Computed values

Calculations on the Ni-Au-Sn compound Ni9AuSn2 (P4/mmm) with r²SCAN yield a unit cell volume of 150.1 Å³, a number of formula units Z of 1 and a volume per atom of 12.51 Å³.

With MACE-MPA-0 (machine-learned potential), we obtain for TiAl2 (Cmmm) a unit-cell volume (12 atoms) of 189.1 Å³.

Calculations on the Mg-Li compound Mg2Li (C2/c) with r²SCAN yield a unit-cell volume (12 atoms) of 257.2 Å³.

Calculations on the V-Fe-Ni compound V5FeNi2 (P-4m2) with r²SCAN yield a cell volume (8 atoms) of 98.08 Å³ and a volume per atom of 12.26 Å³.

With r²SCAN, we obtain for Zr4BeB7 (zirconium beryllium boride) (P-6m2) a unit cell volume (12 atoms) of 127.2 Å³.

Calculations on the Ti-Nb-Ru compound Ti2Nb2Ru (R-3m) with WC yield a unit cell volume (hexagonal axes, 15 atoms) of 241.7 Å³.

With r2SCAN+D3(BJ), we obtain for C5Cl2BrI2N (P21/c) a unit cell volume of 981.8 Å³, a number of atoms in the cell of 44 and a volume per atom of 22.31 Å³.

With GGA-PBEsol, we obtain for the Cs-Cu-Ag compound Cs4Cu3Ag (Pmm2) a cell volume V of 297.9 Å³ and a number of formula units Z of 1.

Calculations on V4WC4 (I4/m) with SG4 yield a unit-cell volume (18 atoms) of 176.2 Å³ and a volume per atom of 9.789 Å³.

With r²SCAN, we obtain for Co2IrB (cobalt iridium boride) (Pnma) a cell volume V (16 atoms) of 165.1 Å³.

With r2SCAN+rVV10, we obtain for As2 Sb3 Te1 Y6 (C2/m) a cell volume (Z = 2) of 664.3 Å³ and a volume per atom of 27.68 Å³.

With r²SCAN, we obtain for Be31CoO32 (beryllium cobalt oxide) (Fmm2) a volume of the conventional unit cell of 1856 Å³ and a number of formula units Z of 4.